Formula; Space group; Theory; Result
LaZr2; Cmcm; r2SCAN; "interband ε2 (3 eV) 13; interband ε2 (5 eV) 5.7"
infinite-layer NdNiO2; -; r²SCAN+U; "interband ε2 (0.5 eV) 8.3; interband ε2 (0.75 eV) 5.8; interband ε2 (1 eV) 4.4; interband ε2 (1.25 eV) 3.3; interband ε2 (1.5 eV) 2.4; interband ε2 (2 eV) 1.8"
PtZnIn; P-62m; r2SCAN; "interband ε2 (0.5 eV) 177; interband ε2 (0.75 eV) 89; interband ε2 (1 eV) 68; interband ε2 (1.25 eV) 47; interband ε2 (1.5 eV) 29; interband ε2 (2 eV) 14"
Ti4Mo2Al3; C2/m; r2SCAN; "interband ε2 (3 eV) 19; interband ε2 (5 eV) 10"